Computed values

1. Eu$_{2}$I$_{5}$K (P2$_{1}$/c): r²SCAN+rVV10 unit cell volume (Z = 4) 1231 Å³, volume per atom 38.46 Å³
2. ordered Mg$_{0.25}$Cd$_{0.25}$Zn$_{0.5}$ (I-4m2): PBEsol volume of the conventional unit cell 139.0 Å³, number of atoms in the cell 8
3. CsF$_{6}$TiTl (P3m1): PET-MAD-S 1.6 (machine-learned potential) unit cell volume (9 atoms) 154.8 Å³, volume per atom 17.20 Å³
4. In6Ga2Te7S (Amm2): TPSS conventional cell volume 967.0 Å³, number of formula units Z 2
5. PtSiTi (F-43m): rev-vdW-DF2 cell volume V 204.0 Å³, number of atoms in the cell 12, volume per atom 17.00 Å³
6. OsP4 (C2221): HSE06 unit cell volume 308.1 Å³, number of formula units Z 4
7. Ca3IrIn3Ge2 (P-62m): r2SCAN unit cell volume (9 atoms) 204.8 Å³
8. Ti4Ni9Ga3 (Pm-3m): PBE cell volume V 201.6 Å³, number of formula units Z 1
9. MgOSrTe (P6$_{3}$mc): HSE06 volume of the unit cell 197.9 Å³, number of atoms in the cell 8, volume per atom 24.74 Å³
10. Al4AsSb3 (I-42m): PBEsol volume of the unit cell 439.4 Å³, number of atoms in the cell 16, volume per atom 27.46 Å³
11. Al$_{3}$As$_{5}$Ga$_{3}$P (R3): GFN1-xTB (tight binding) unit-cell volume (hexagonal axes, 36 atoms) 812.4 Å³
12. As$_{3}$Ga$_{3}$InN (Amm2): r2SCAN unit cell volume 336.0 Å³, number of atoms in the cell 16
13. trirutile iron(III) tellurate: PBE (remark: not the ground state) unit cell volume (Z = 2) 195.9 Å³, volume per atom 10.88 Å³
14. Sc8C3OS4 (R-3m): r²SCAN+rVV10 conventional cell volume (hexagonal axes) 710.9 Å³, number of formula units Z 3
15. C$_{8}$H$_{10}$ (P2$_{1}$/c): r²SCAN+D3(BJ) unit cell volume (72 atoms) 608.6 Å³, volume per atom 8.453 Å³
16. Al$_{4}$HfN$_{4}$Zr (P2/m): BEEF-vdW unit cell volume 116.8 Å³, number of formula units Z 1